BiCdO2At in P21/m, #11 was studied in r²SCAN+rVV10, where its hole mass (along b) equals 0.46 m_e, its hole mass (along c) equals 2.0 m_e and its hole mass (normal to the bc plane) equals 42 m_e. TaNb3AsP3 in Cm, #8 ((001)-plane biaxial strain: -3%) was studied in DFT-r2SCAN, where its volume equals 15.7 Å³ per atom. Within r²SCAN+rVV10, C18H14MnN8O4 in P-1, #2 is found to have an elastic constant (C45) of -0.3 GPa, an elastic constant (C46) of -0.4 GPa and an elastic constant (C56) of 2.6 GPa. IrTe6Cl3 in R-3c, #167 was studied in r²SCAN+rVV10, where its electron density of states mass equals 1.7 m_e, its effective density of conduction states at 300 K equals 5.8e+19 per cm³, its distance to the next conduction band equals 0.00 eV, its hole mass equals 0.71 m_e, its hole density of states mass equals 1.2 m_e and its effective density of valence states at 300 K equals 3.3e+19 per cm³. Within DFT-r2SCAN, Y2Cu2O2SeS in P4mm, #99 (remark: signs depend on the cell's orientation) is found to have a Pockels coefficient (r51) of 0.93 pm/V, a Pockels coefficient (r33) of 0.88 pm/V and a Pockels coefficient (r13) of 0.23 pm/V. Within DFT-r2SCAN, YRh2Al in Fm-3m, #225 is found to have a wavelength (dip in reflectance) of 570 nm and a reflectance (dip in reflectance) of 31 %. Within r²SCAN+rVV10, Ba3Ag2S4 in C2/m, #12 is found to have an electron mass (along c) of 0.36 m_e, an electron mass (along b) of 0.38 m_e and an electron mass (normal to the bc plane) of 0.45 m_e. MgMnSi in P4/nmm, #129 was studied in DFT-r2SCAN (remark: doubtful), where its shear modulus (Hill average) equals 57.07 GPa, its Young's modulus (Hill average) equals 136.8 GPa, its elastic constant C11 equals 141.4 GPa, its elastic constant C12 equals 37.93 GPa, its elastic constant C13 equals 38.93 GPa and its elastic constant C33 equals 169.3 GPa. CsRbPtH2 in R3m, #160 was studied in DFT (LDA), where its lowest optical phonon at the zone centre (negative if imaginary) equals 55.16 cm⁻¹, its mean electronic relative permittivity equals 3.671, its long-wavelength refractive index (mean over directions) equals 1.916 and its birefringence (extraordinary less ordinary index) equals -0.086. MgPt5Al2 in I4/mmm, #139 was studied in DFT-r2SCAN, where its lattice constant a equals 4.032 Å, its lattice constant c equals 14.59 Å, its density equals 14.75 g/cm³ and its mean distance to the nearest neighbour equals 2.643 Å. Within DFT-HSE06, PbPo in Fm-3m (remark: without spin-orbit coupling) is found to have a calculated band gap of 0.70 eV. Within DFT-r2SCAN, MnTaO4 in P-1 is found to have a magnetic moment of 0.00 μB per atom. Within DFT-r2SCAN, a W dopant on a Hf site in ordered Hf0.5Zr0.5O2 in Pc, #7 (ordered mixed crystal) (remark: some electrons of W_Hf(-4) may be the host's own; some electrons of W_Hf(-6) may be the host's own; W_Hf(-6) may not be converged; the host may rearrange around W_Hf(-6)) is found to have a transition level above valence band (-4/-6) of 4.73 eV. CsMn3O6 in C2/m was studied in r²SCAN+U, where its magnetic moment equals 0.00 μB per atom. Ba12PdAu6 in R-3, #148 was studied in DFT-r2SCAN, where its density equals 5.89 g/cm³, its energy above competing phases equals 21 meV/atom, its cohesive energy equals 3.16 eV/atom and its states at Fermi level equals 0.79 per eV per atom. Ba5As3 in C2/m was studied in r²SCAN+rVV10, where its volume equals 37.4 Å³ per atom.